Crystal  Symmetry  Theory  Result
barium palladium titanium oxide Ba6PdTi2O11  Immm  r²SCAN+rVV10  volume of the conventional unit cell 630.4 Å³; number of atoms in the cell 40; volume per atom 15.76 Å³
Ca2 Ge1 S4 Sn1  P2/m  MS1  unit cell volume 187.7 Å³; number of formula units Z 1
AlPbSb  P-3m1  DFT-PBEsol  volume of the unit cell (6 atoms) 199.2 Å³; volume per atom 33.20 Å³
rubidium tin chloride Rb2SnCl6  Fm-3m  r²SCAN+rVV10  conventional cell volume 1005 Å³; number of atoms in the cell 36
scandium gallium aluminum oxide ScGa2AlO6  R3  DFT-PBE  conventional cell volume (hexagonal axes, Z = 3) 307.3 Å³
Sr4VRe2O12  R-3  PBE+U  unit cell volume (hexagonal axes) 738.7 Å³; number of formula units Z 3; volume per atom 12.96 Å³
BaSrSc2Te6  Cm  DFT (r2SCAN)  unit-cell volume 757.4 Å³; number of formula units Z 2
intermetallic MgPd6Ga8  R-3  SevenNet-l3i5 (machine-learned potential)  conventional cell volume (hexagonal axes) 769.0 Å³; number of formula units Z 3